DFT results

Sc4Pd5Cu (P4/mmm) by r2SCAN → intraband plasma frequency 5.50 eV, root mean square (RMS) electron velocity on the Fermi surface 6.03 ×10⁵ m/s, bulk resistivity × electron mean free path 10.2 ×10⁻¹⁶ Ω m², minimum plasma frequency 5.41 eV, largest principal plasma frequency 5.54 eV, product of resistivity and electron mean free path along the most favourable axis 9.89 ×10⁻¹⁶ Ω m²
ordered In₀.₅Al₀.₅N (I4̄2d), nitrogen-on-aluminum antisite defect (N_Al) by HSE06 → ε(+1/+2) − E_v 1.22 eV, E_c − ε(+1/+2) 1.32 eV, ε(0/+1) − E_v 2.29 eV, E_c − ε(0/+1) 0.24 eV
BaZnAsF (P4/nmm) by r²SCAN+SOC (remark: The undoped crystal's own electrons and holes change the coefficient by 10 μV/K or more up to 10¹⁸ per cm³ at 600 K and up to 10¹⁹ at 900 K, and the second set's often at heavier doping and lower temperature too. Those values, of which some even have their sign reversed, hang on the gap, and on giving electrons and holes the same relaxation time. r2SCAN usually makes a gap too narrow. HSE06 gives these bands a gap of 0.91 eV) → intrinsic thermopower at 300 K with a scattering rate proportional to the density of states -762 uV/K, intrinsic thermopower at 600 K with a scattering rate proportional to the density of states -430 uV/K, intrinsic thermopower at 900 K with a scattering rate proportional to the density of states -317 uV/K
La₆PtP₂S₃ (C2/m) by r²SCAN+rVV10 → magnetisation μ_0M 0.015 T, spin polarization ratio at the Fermi level 5 %
Fe3GaAl2 (P4/mmm), -3.6% biaxial strain in the (001) plane by r2SCAN → frequency of the lowest Γ-point optical mode (negative values denote imaginary frequencies) 119.1 1/cm
K₂Pt₃Te₄ (Fmmm) by PET-MAD-S 1.6 (machine-learned potential) → volume 30.6 Å³/atom
CaCd(AsO₄)(OH) (C2/c) by r²SCAN+U, scaled to measurement → Mn²⁺ emission energy (r2SCAN+U) 1.94 eV
Ca₂YAu₂ (P4/mbm) by r2SCAN → average volume of calcium atoms by Bader partitioning 14.9 Å³, average volume of yttrium atoms by Bader partitioning 27.2 Å³, average volume of gold atoms by Bader partitioning 37.6 Å³
Ag2Ga2SeS3 (C2) by GW (G₀W₀@r²SCAN) → quasiparticle weight at the valence band maximum 0.77, QP renormalization factor Z_CBM 0.80
ZnGa₂O₄(100) on a CoCr₂O₄(100) substrate by r²SCAN+rVV10 → shortest interatomic distance across the interface 1.96 Å, dipole-induced potential shift at the interface 0.353 eV
Mn₂Al₃ (P4₁32), (110) surface plane, Al-terminated, with 2 Al beneath by r2SCAN → workfunction 4.24 eV
V5Se8 (C2/m) by r²SCAN+rVV10 → maximum local magnetic moment 1.86 Bohr magnetons, magnetisation μ_0M 0.41 T, magnitude of the spin polarization at the Fermi level 100 %, E(lowest non-FM order) − E(FM) 12 meV per magnetic atom
Mn₃SiO₄F₂ (Pnma), evaluated at temperature T = 600 K by r²SCAN+U → a-axis κ_ph within one 100 nm crystallite 1.5 W/m·K, intragranular κ_lat along the b axis (grain size 100 nm) 1.7 W/m·K, intragrain lattice thermal conductivity along c for a grain size of 100 nm 1.9 W/m·K
CsAlP2S7 (C2) by r²SCAN+rVV10 → effective mass of electrons 1.40 m₀
Al₅Sb₃Te₃ (Pmm2) by r²SCAN+rVV10 → C11 87.3 GPa, C12 13.2 GPa, C13 28.0 GPa, C22 86.4 GPa, C23 28.6 GPa, C33 60.8 GPa
SrCu₃S₃ (R3̄) by r2SCAN → density of states at the Fermi energy 0.59 per eV per atom
Sc₅Sb₄Te (I4/m) by r²SCAN+rVV10 → average volume of scandium atoms by Bader partitioning 12.2 Å³, average volume of antimony atoms by Bader partitioning 38.2 Å³, average volume of tellurium atoms by Bader partitioning 37.5 Å³
BaOs₂Si₂ (Fddd) by r2SCAN → unscreened Drude plasma frequency ħω_p 2.30 eV, lowest principal unscreened plasma frequency 1.87 eV, energy of the lowest plasmon mode 16.67 eV, solar absorptance α_s (opaque) 56 %, light transmittance τ_v of a 10 nm layer 33 %, hyperbolic bandwidth 0.00 eV
Cr(NH₃)₂HP₂O₇·3H₂O (P1̄) by HSE06 → calculated E_g 5.85 eV
junction between Si₁₋ₓGeₓ (x = 0.9375) and Si₁₋ₓGeₓ (x = 0.0625) on Si(001) by HSE06+SOC → electron barrier from the first layer into the second layer -0.344 eV, hole barrier from the first layer into the second layer 0.919 eV, calculated band gap of the first layer 0.498 eV, calculated band gap of the second layer 1.07 eV
Wadsley–Roth Nb₉VO₂₅, gap: HSE06, wavelength: 589, thickness: 500 by r2SCAN → calculated Kane energy E_P of the lowest direct interband transition 0.00 eV
BiNiIn₂S₆ (P2₁/m) by r²SCAN+rVV10 → Bi-site V_zz -23.9 ×10²¹ V/m², Bi-site field-gradient asymmetry parameter 0.55, Bi NQCC (absolute value) 244 MHz, Bi NQR frequency ν_NQR (highest line) 39.7 MHz, Ni-site V_zz 8.42 ×10²¹ V/m², Ni-site field-gradient asymmetry parameter 0.84
Sc2ZrTiP4 (P2/m) by r2SCAN (remark: metallic, and in good metals electrons carry most of the heat) → B/G 1.55, longitudinal sound velocity 7.38 km s⁻¹, transverse elastic wave velocity v_t 4.35 km s⁻¹, average sound speed v_avg 4.82 km s⁻¹, Debye temperature T_D 549 K, minimum lattice thermal conductivity κ_min 1.3 W/m·K
Na₂TlNpS₄ (P2/m) by r2SCAN → net magnetic moment μ 0.00 μB per atom
HfAu₅ (C2/m) by r2SCAN → C46 -15.4 GPa
CaMgO₂ (P3₁21) by PBEsol → frequency of the lowest Γ-point optical mode (negative values denote imaginary frequencies) 48.12 1/cm, mean clamped-ion dielectric constant 3.367, long-wavelength index of refraction (isotropic average) 1.835, linear birefringence (e-ray index minus o-ray index) 0.010
LuOs₂Ge₂ (I4/mmm) by PBEsol → formation energy per atom -0.33 eV/atom
NaAuO₂ (Cmcm), electron carriers by r²SCAN+SOC → Seebeck coefficient (1e+18 cm⁻³ doping, 300 K) -562 uV/K, Seebeck coefficient (1e+19 cm⁻³ doping, 300 K) -365 uV/K, Seebeck coefficient (1e+20 cm⁻³ doping, 300 K) -179 uV/K, Seebeck coefficient (1e+21 cm⁻³ doping, 300 K) -55 uV/K
Y₂Rh₃Au (R3̄m) by r2SCAN → product of resistivity and electron mean free path along the least favourable axis 13.8 ×10⁻¹⁶ Ω m²
Sc₂GaAlN₄ (P2/m) by PBEsol → calculated E_g 1.06 eV
In₂Si₂S₃O₃ (P1), +1% [001] uniaxial strain by HSE06 → calculated lowest direct bandgap 2.870 eV, strain energy per atom 0.533 meV atom⁻¹, σ_uniaxial (tensile > 0) 0.965 GPa
Cmcm NiB(110) on P-3m1 Er2O2Se(01-11) by r²SCAN+rVV10 → shortest interatomic distance across the interface 2.03 Å, dipole-induced potential shift at the interface 0.92 eV